Computed values

| crystal | space group | system | theory | remark | surface energy per unit area [J/m2] |
|---|---|---|---|---|---|
| Cu₄TiTe₄ | I4̄2m, tetragonal | (101)-oriented surface | r²SCAN+rVV10 | may be polar | 0.69 |
| Ba₅In₂Al₂IrO₁₃Cl | P6₃/mmc, hexagonal | (112̄0)-oriented surface, 4 O termination above Ba₅In₂Al₂IrO₅Cl | DFT (r2SCAN) | - | 0.92 |